{"formula": "tetragonal Cd2SnSiAs4", "sg": "#82", "xc": "Boltzmann equation in r2SCAN", "ratio of the best direction's lattice thermal conductivity to the worst's at 300 K by the Boltzmann equation in r2SCAN": 1.11, "lattice thermal conductivity in its worst direction at 300 K by the Boltzmann equation in r2SCAN [W/(m K)]": 5.67, "mean width of the phonons, as a share of their frequency, in r2SCAN at 300 K [%]": 1.2, "mean lattice thermal conductivity at 300 K by the Boltzmann equation in r2SCAN [W/(m K)]": 6.09}
{"formula": "monoclinic barium gallium oxide Ba6Ga2O", "sg": "#14", "xc": "Boltzmann equation in r2SCAN", "remark": "without scattering by electrons or spins; metallic, and in good metals electrons carry most of the heat; the lattice part leaves out scattering by electrons, so may be too high", "ratio of the best direction's lattice thermal conductivity to the worst's at 300 K by the Boltzmann equation in r2SCAN": 1.24, "lattice thermal conductivity in its worst direction at 300 K by the Boltzmann equation in r2SCAN [W/(m K)]": 0.62, "mean lattice thermal conductivity in r2SCAN at 300 K [W/(m K)]": 0.695}
{"formula": "cubic scandium aluminum oxide Sc3Al5O12", "sg": "#230", "xc": "Boltzmann equation in r2SCAN", "ratio of the best direction's lattice thermal conductivity to the worst's at 300 K by the Boltzmann equation in r2SCAN": 1.00, "mean width of the phonons, as a share of their frequency, at 300 K by the Boltzmann equation in r2SCAN [%]": 2.58, "mean lattice thermal conductivity in r2SCAN at 300 K [W/(m K)]": 5.1}